compound; space group; system; functional; remark; net spin moment of the cell [μB]; largest spin moment on one atom [μB]
tetragonal titanium disulfide (TiS2); I41/amd, no. 141; substitutional Fe impurity at the Ti site (FeTi), 1 of 8 replaced; SOGGA; doubtful: the moment doesn't fit the electron count, so bands are partly filled on this k-mesh; 1.892; 1.554